{"compound": "alpha-LiFeO2-type LiInO₂", "system": "+1% biaxial strain in the (001) plane", "method": "PBEsol", "lowest q = 0 optical phonon frequency ν_opt (minus sign if imaginary) [1/cm]": 137.4}
{"compound": "Hf₂Mo₃Zn", "space_group": "P4/mmm, tetragonal", "method": "r²SCAN", "E_f [eV/atom]": -0.11}
{"compound": "CsMnO₂", "space_group": "Cmcm, orthorhombic", "method": "r2SCAN+rVV10", "E_f [eV/atom]": -1.95}
{"compound": "WS₂ doped to 10^20.65 cm⁻³ with niobium and grown at 1100 °C with the anion chemical potential a fraction 0.7 of the way from the anion-poor to the anion-rich limit", "method": "VASP (PBEsol with hybrid band edges)", "log10 of the p-type carrier density in 1/cm³": 20.65, "thermal ionisation energy of the acceptor [eV]": 0.186, "supersaturation (μ − μ_sat) [eV]": 0.148}
{"compound": "wurtzite BP", "space_group": "P6₃mc, hexagonal", "system": "+2% biaxial strain in the (0001) plane, other dimensions held", "method": "PET-OMAD-S (machine-learned potential)", "lowest q = 0 optical phonon frequency ν_opt (minus sign if imaginary) [1/cm]": 189.6}
{"compound": "HoRh₂H₂", "space_group": "P6/mmm, hexagonal", "method": "r²SCAN", "density ρ [g/cm3]": 10.30, "energy above the convex hull of competing phases [meV/atom]": 88, "N(EF) [per eV per atom]": 0.18}
{"compound": "In4Al4P4SbAs3", "space_group": "Cm", "method": "SevenNet-l3i5 (machine-learned potential)", "cell volume per atom [Å3/atom]": 25.7}
{"compound": "hcp Y", "space_group": "P63/mmc", "system": "at 2 GPa", "method": "PW91", "D(E) averaged from about 0.2 eV below to about 0.2 eV above EF [states/eV per atom]": 1.911, "Fermi velocity averaged over the Fermi surface [10⁵ m/s]": 2.595}